DFT results

[GGA-PBEsol] PbTlTeBr in R3m: volume of the conventional unit cell (hexagonal axes) = 414.8 Å³, number of atoms in the cell = 12, volume per atom = 34.57 Å³
[OFR2] CeTl₂P₂S₇ in P2₁/c: unit-cell volume = 1224 Å³, number of formula units Z = 4
[rev-vdW-DF2] Zn₃Sn₂HgO₆ in P4mm: unit-cell volume (12 atoms) = 181.4 Å³
[r²SCAN] AuSr₃PO₂ in Pbcm: volume of the unit cell (Z = 4) = 630.0 Å³, volume per atom = 22.50 Å³
[HSE] Ni₄NbTa in P-3m1: cell volume V = 151.4 Å³, number of formula units Z = 2
[PET-OMat-S (machine-learned potential)] Al₃PBiSb in P3m1: unit cell volume = 167.1 Å³, number of formula units Z = 1
[r²SCAN+rVV10] TiHfSe₃ in Pnma: volume of the conventional unit cell (Z = 4) = 439.4 Å³
[r²SCAN] Cu₆AuSi in P-6m2: unit cell volume = 99.26 Å³, number of formula units Z = 1